SrB2O4 in Pbcn, interstitial Sr, in the growth that favours it most by r2SCAN with HSE06 band edges (remark: further charges may be stable) => formation energy with Fermi level at valence band top (charge +2) -3.92 eV, formation energy with Fermi level at valence band top (charge +1) 1.17 eV, formation energy with Fermi level at valence band top (charge 0) 6.55 eV
Zr2Ru3Sb2 in R3m, (01-15) surface, ending in Ru over Zr and Ru, from the bulk band edges by HSE06 hybrid DFT => surface ionization energy 3.86 eV
Al$_4$IrYGe$_2$ in R$\bar{3}$m, 193Ir nuclear gamma resonance (NGR) spectrum by r2SCAN meta-GGA => isomer shift against Ir metal (Ir) 1.40 mm/s
Hf$_6$C in P$\bar{3}$1m, Ge at the C position, 1 out of 4 by GGA-PBEsol => density of states within about 0.4 eV of the Fermi level 0.859 states/eV per atom
Pd$_4$Se in P$\bar{4}$2$_1$c by r2SCAN meta-GGA => mean ε2 of the transitions between bands from 800 to 2500 nm 42.9, mean absorption of a small sphere in water from 700 to 1350 nm 5.5 μm² per μm³, mean absorption of a small sphere in water from 400 to 700 nm 17.1 μm² per μm³
AlYMg in P31m, Sn at the Al position (next to 3 Mg and 6 Y), 1 out of 9 by r2SCAN meta-GGA => substitution energy -0.93 eV
Au$_7$PtZr in Imm2 by EAM (force field) => volume 17.7 Å³/atom
Li(110)/PaAs(100) by r2SCAN+rVV10 => work of separation 1.29 J/m², shortest distance across 2.56 Å, contact potential 0.00294 eV